- Co$_2$Fe (space group C2/c): PET-OMat-S (machine-learned potential) volume 11.1 Å³ per atom
- CaZr$_2$TeO$_8$ (space group Cmmm), (001) in-plane biaxial strain of +1.5%: SevenNet-l3i5+D3(BJ) (machine-learned potential) lowest optical phonon at the zone centre (negative if imaginary) 101.4 cm⁻¹